{"formula": "Cd₅Se₃Te₂", "sg": "No. 44", "xc": "r²SCAN", "mass density [g/cm³]": 5.598, "a-axis length [Å]": 4.463, "c lattice constant [Å]": 6.286, "mean Cd-site bond distance (CN = 4) [Å]": 2.731}